DFT results

- GdCdIn2 (space group Cmcm), (110) surface: DFT (r2SCAN) (remark: on (110), next to Gd and In) adsorption energy ΔE_ads of H2 dissociated into neighboring fragments, calculated with r2SCAN 0.12 eV